Simulation summary

BaMgAg2In2 (space group P-3m1) | hybrid DFT (HSE06) | unit cell volume (Z = 1): 162.2 Å³
Ag3CuS2 (space group I41/amd) | PBE+D3 | volume of the conventional unit cell (48 atoms): 828.0 Å³
Cu3Pd2NiP6 (space group R-3, rhombohedral) | DFT-PBEsol | unit cell volume (hexagonal axes): 508.7 Å³ | number of atoms in the cell: 36
Cu2AgIn (space group P-3m1, trigonal) | PET-OMat-S (machine-learned potential) | unit cell volume: 66.34 Å³ | number of formula units Z: 1
La36Mo5SeO72 (space group P-1) | DFT (r2SCAN) | unit cell volume (114 atoms): 1819 Å³ | volume per atom: 15.96 Å³
SnBaS2 (space group P21/c, monoclinic) | r2SCAN+rVV10 | cell volume: 460.8 Å³ | number of formula units Z: 4 | volume per atom: 28.80 Å³
AlGa4N2As3 (space group R3m, rhombohedral) | DFT-PBEsol | cell volume V (hexagonal axes, Z = 3): 528.4 Å³
ReSTe (space group P-1, triclinic) | HSE06+D3 | conventional cell volume: 261.6 Å³ | number of atoms in the cell: 12
HfSe2 (space group R-3m, rhombohedral) | rev-vdW-DF2 | unit cell volume (hexagonal axes, Z = 3): 230.1 Å³
FrCu3SeS (space group P3m1) | r2SCAN+rVV10 | volume of the conventional unit cell: 170.5 Å³ | number of formula units Z: 1
AgSr2NaCl6 (space group R3, rhombohedral) | DFT-PBEsol | unit cell volume (hexagonal axes): 822.6 Å³ | number of formula units Z: 3 | volume per atom: 27.42 Å³
Mo3Ti5 (space group P4/mmm, tetragonal) | MS-B86bl | unit cell volume: 130.5 Å³ | number of formula units Z: 1 | volume per atom: 16.31 Å³
InPd2Ca2 (space group C2/c, monoclinic) | SevenNet-0 (machine-learned potential) | unit cell volume (Z = 4): 472.5 Å³
OsSbS (space group P21/c) | DFT-PBEsol | unit cell volume (12 atoms): 220.3 Å³ | volume per atom: 18.36 Å³
LaBaSb (space group I4/mmm, tetragonal) | HSEsol | cell volume V: 446.5 Å³ | number of atoms in the cell: 12
Rh4LaSi4 (space group I422, tetragonal) | DFT (r2SCAN) | unit cell volume (Z = 2): 307.4 Å³
Pb3HgS3Se (space group Pm) | PET-OMat-S+D3(BJ) (machine-learned potential) | cell volume: 251.4 Å³ | number of formula units Z: 1
Al2GaScN4 (space group P4mm, tetragonal) | PET-OMat-S (machine-learned potential) | unit cell volume (8 atoms): 77.31 Å³ | volume per atom: 9.664 Å³
GaAuNI (space group R3m, rhombohedral) | vdW-DF | cell volume V (hexagonal axes): 286.7 Å³ | number of formula units Z: 3
WHfN2 (space group P63/mmc, hexagonal) | DFT (r2SCAN) | conventional cell volume: 86.72 Å³ | number of formula units Z: 2
cubic antiperovskite Sr3GeO (space group Pm-3m) | SevenNet-0 (machine-learned potential) | unit cell volume: 132.6 Å³ | number of atoms in the cell: 5
In2Al2P3Bi (space group Pm, monoclinic) | DFT-PBEsol | cell volume: 203.0 Å³ | number of formula units Z: 1
PaTlF6 (space group R-3, rhombohedral) | DFT (r2SCAN) | unit cell volume (hexagonal axes): 413.5 Å³ | number of formula units Z: 3
La2AgIn3 (space group P3m1) | PET-MAD-S 1.6 (machine-learned potential) | unit cell volume (Z = 1): 162.9 Å³
Zn3BeTe2S2 (space group C2, monoclinic) | DFT (r2SCAN) | volume of the conventional unit cell (Z = 2): 355.2 Å³ | volume per atom: 22.20 Å³
NbTa9SeS3 (space group P4mm, tetragonal) | r2SCAN+rVV10 | volume of the conventional unit cell (14 atoms): 243.7 Å³ | volume per atom: 17.41 Å³
Ga3ZnNb12 (space group Pmmm, orthorhombic) | DFT (r2SCAN) | unit cell volume: 274.4 Å³ | number of atoms in the cell: 16
AlGaInP3 (space group P3m1, trigonal) | PET-OMat-S (machine-learned potential) | cell volume V: 135.9 Å³ | number of atoms in the cell: 6
VMoN2 (space group Pmm2, orthorhombic) | SevenNet-l3i5 (machine-learned potential) | unit cell volume: 37.94 Å³ | number of atoms in the cell: 4
NaSrPuCl6 (space group P-31c) | r2SCAN+rVV10 | conventional cell volume: 524.9 Å³ | number of atoms in the cell: 18 | volume per atom: 29.16 Å³
Al3FeLa (space group Pm-3m, cubic) | N12 | volume of the unit cell: 92.78 Å³ | number of atoms in the cell: 5 | volume per atom: 18.56 Å³
Ag3TlTe2 (space group C2/m, monoclinic) | r2SCAN+rVV10 | unit cell volume: 631.7 Å³ | number of formula units Z: 4